DFT results

- tetragonal MgPd₁₅Bi₄ (P4/mmm): DFT (r2SCAN) Pd 4d partial density of states at the Fermi level per eV per Pd atom 0.32, Bi 6s partial density of states at the Fermi level per eV per Bi atom 0.037, Bi 6p partial density of states at the Fermi level per eV per Bi atom 0.60
- monoclinic BaCu₂InSe₃S (Cm), -4.5% axial strain in the [010] direction: DFT (r2SCAN) cell volume per atom 25 Å³ per atom